Computed values

At the r2SCAN+SOC level, orthorhombic BaTi2N3 in Immm, no. 71 shows a volume of the unit cell of 160.3 Å³ and a number of formula units Z of 2.
According to DFT-PBE, IrNi7Si4 in P-3m1 has a volume of the unit cell (12 atoms) of 136.2 Å³ and a volume per atom of 11.35 Å³.
At the DFT-r2SCAN level, tetragonal MgNi2ZnSb2 in I-42d, no. 122 shows a volume of the unit cell (24 atoms) of 423.6 Å³.
According to DFT-r2SCAN, Ti4NbN4 in I4/m has a volume of the unit cell of 191.7 Å³ and a number of formula units Z of 2.
At the r2SCAN+rVV10 level, CaAl2Si2-type BaMg2As2 shows a volume of the unit cell (5 atoms) of 133.4 Å³.
According to r2SCAN+rVV10, LiSnP in P3m1 has a volume of the unit cell of 66.49 Å³ and a number of formula units Z of 1.
At the DFT-r2SCAN level, rhombohedral Zr3Hg2C2 in R-3m, no. 166 shows a volume of the unit cell (hexagonal axes) of 361.4 Å³ and a number of formula units Z of 3.
At the vdW-DF3-opt2 level, antifluorite K2Te shows a volume of the unit cell (Z = 4) of 530.5 Å³ and a volume per atom of 44.21 Å³.
According to r2SCAN+rVV10, rhombohedral Zn3TeO6 in R3, no. 146 has a volume of the unit cell (hexagonal axes, 30 atoms) of 318.9 Å³.
At the vdW-DF-cx level, tetragonal BaTiO3 in P4mm, no. 99 shows a volume of the unit cell (Z = 1) of 63.60 Å³.
According to PET-OMAD-S (machine-learned potential), tetragonal La3In4Ga in I4/mcm, no. 140 has a volume of the unit cell of 877.3 Å³ and a number of atoms in the cell of 32.
At the DFT-r2SCAN level, trigonal KZr2Ni2Bi3 in P-3m1, no. 164 shows a volume of the unit cell (Z = 1) of 203.3 Å³.
According to MACE-MPA-0 (machine-learned potential), YOs4P12 in Im-3 has a volume of the unit cell of 528.7 Å³ and a number of atoms in the cell of 34.
At the DFT-r2SCAN level, Ti4O in P312 shows a volume of the unit cell of 215.1 Å³ and a number of formula units Z of 3.
At the r2SCAN+D3(BJ) level, trigonal Cs2KYNb2O8 in P3m1, no. 156 shows a volume of the unit cell (Z = 1) of 269.4 Å³.
According to DFT-PBE, cubic Mg2Si has a volume of the unit cell (Z = 4) of 257.2 Å³.